Simulation summary

Al3Au3La (Pmmn, no. 59) by r2SCAN meta-GGA => intensity reflection coefficient at 450 nm 50 %, intensity reflection coefficient at 550 nm 50 %, intensity reflection coefficient at 633 nm 56 %, intensity reflection coefficient at 650 nm 57 %
SnCuPd2 (P4/mmm, no. 123) by r2SCAN meta-GGA => intensity reflection coefficient at 450 nm 53 %, intensity reflection coefficient at 550 nm 59 %, intensity reflection coefficient at 633 nm 61 %, intensity reflection coefficient at 650 nm 61 %
Cu5Rh5B2 (F-43m, no. 216) by r2SCAN meta-GGA => intensity reflection coefficient at 450 nm 57 %, intensity reflection coefficient at 550 nm 60 %, intensity reflection coefficient at 633 nm 61 %, intensity reflection coefficient at 650 nm 62 %
Ag3Ca4 (R-3m, no. 166) by r2SCAN meta-GGA => intensity reflection coefficient at 450 nm 58 %, intensity reflection coefficient at 550 nm 65 %, intensity reflection coefficient at 633 nm 75 %, intensity reflection coefficient at 650 nm 76 %
Mg2ScY (Fm-3m, no. 225) by r2SCAN meta-GGA => intensity reflection coefficient at 450 nm 58 %, intensity reflection coefficient at 550 nm 49 %, intensity reflection coefficient at 633 nm 55 %, intensity reflection coefficient at 650 nm 56 %
Rh2PdS4 (Fd-3m, no. 227) by r2SCAN meta-GGA => intensity reflection coefficient at 450 nm 49 %, intensity reflection coefficient at 550 nm 44 %, intensity reflection coefficient at 633 nm 46 %, intensity reflection coefficient at 650 nm 46 %
Mg2Rh5B4 (Fmmm) by r2SCAN meta-GGA => intensity reflection coefficient at 450 nm 46 %, intensity reflection coefficient at 550 nm 46 %, intensity reflection coefficient at 633 nm 51 %, intensity reflection coefficient at 650 nm 52 %
Ga2InSc6 (Immm, no. 71) by r2SCAN meta-GGA => intensity reflection coefficient at 450 nm 46 %, intensity reflection coefficient at 550 nm 50 %, intensity reflection coefficient at 633 nm 55 %, intensity reflection coefficient at 650 nm 56 %
Ni3Sc2Sr (P4/mmm, no. 123) by r2SCAN meta-GGA => intensity reflection coefficient at 450 nm 40 %, intensity reflection coefficient at 550 nm 47 %, intensity reflection coefficient at 633 nm 49 %, intensity reflection coefficient at 650 nm 51 %
Pd2SrSb2 (P2_1/m, no. 11) by r2SCAN meta-GGA => intensity reflection coefficient at 450 nm 21 %, intensity reflection coefficient at 550 nm 52 %, intensity reflection coefficient at 633 nm 61 %, intensity reflection coefficient at 650 nm 62 %
Al3Au2CuHf3 (P-62m, no. 189) by r2SCAN meta-GGA => intensity reflection coefficient at 450 nm 51 %, intensity reflection coefficient at 550 nm 57 %, intensity reflection coefficient at 633 nm 53 %, intensity reflection coefficient at 650 nm 53 %
Rh5Sc2Te (Pbam, no. 55) by r2SCAN meta-GGA => intensity reflection coefficient at 450 nm 54 %, intensity reflection coefficient at 550 nm 59 %, intensity reflection coefficient at 633 nm 58 %, intensity reflection coefficient at 650 nm 58 %
Ru2Ba2Ge2N (C2/m, no. 12) by r2SCAN meta-GGA => intensity reflection coefficient at 450 nm 42 %, intensity reflection coefficient at 550 nm 39 %, intensity reflection coefficient at 633 nm 42 %, intensity reflection coefficient at 650 nm 42 %
CuZrP (P4/nmm, no. 129) by r2SCAN meta-GGA => intensity reflection coefficient at 450 nm 46 %, intensity reflection coefficient at 550 nm 49 %, intensity reflection coefficient at 633 nm 51 %, intensity reflection coefficient at 650 nm 51 %
MgSc6S8 (Fm-3m) by r2SCAN meta-GGA => intensity reflection coefficient at 450 nm 12 %, intensity reflection coefficient at 550 nm 2 %, intensity reflection coefficient at 633 nm 32 %, intensity reflection coefficient at 650 nm 39 %
Rh2Ni3Y (Cmmm, no. 65) by r2SCAN meta-GGA => intensity reflection coefficient at 450 nm 63 %, intensity reflection coefficient at 550 nm 67 %, intensity reflection coefficient at 633 nm 67 %, intensity reflection coefficient at 650 nm 67 %
SnPd5Se (P4/mmm, no. 123) by r2SCAN meta-GGA => intensity reflection coefficient at 450 nm 55 %, intensity reflection coefficient at 550 nm 56 %, intensity reflection coefficient at 633 nm 61 %, intensity reflection coefficient at 650 nm 61 %
InSn3 (P21/m) by r2SCAN meta-GGA => intensity reflection coefficient at 450 nm 82 %, intensity reflection coefficient at 550 nm 82 %, intensity reflection coefficient at 633 nm 82 %, intensity reflection coefficient at 650 nm 82 %
Ru6ZrY5 (Immm, no. 71) by r2SCAN meta-GGA => intensity reflection coefficient at 450 nm 36 %, intensity reflection coefficient at 550 nm 44 %, intensity reflection coefficient at 633 nm 49 %, intensity reflection coefficient at 650 nm 49 %
Ta10Ge6B (P-31m, no. 162) by r2SCAN meta-GGA => intensity reflection coefficient at 450 nm 46 %, intensity reflection coefficient at 550 nm 54 %, intensity reflection coefficient at 633 nm 56 %, intensity reflection coefficient at 650 nm 56 %
AlCo2Ti3 (P4/mmm, no. 123) by r2SCAN meta-GGA => intensity reflection coefficient at 450 nm 52 %, intensity reflection coefficient at 550 nm 51 %, intensity reflection coefficient at 633 nm 51 %, intensity reflection coefficient at 650 nm 51 %
Ni4Y3 (Cmcm, no. 63) by r2SCAN meta-GGA => intensity reflection coefficient at 450 nm 54 %, intensity reflection coefficient at 550 nm 57 %, intensity reflection coefficient at 633 nm 58 %, intensity reflection coefficient at 650 nm 58 %
Hf3SiN (Cmcm) by r2SCAN meta-GGA => intensity reflection coefficient at 450 nm 43 %, intensity reflection coefficient at 550 nm 48 %, intensity reflection coefficient at 633 nm 49 %, intensity reflection coefficient at 650 nm 50 %
AlMnFe2 (Immm, no. 71) by r2SCAN meta-GGA => intensity reflection coefficient at 450 nm 54 %, intensity reflection coefficient at 550 nm 57 %, intensity reflection coefficient at 633 nm 60 %, intensity reflection coefficient at 650 nm 60 %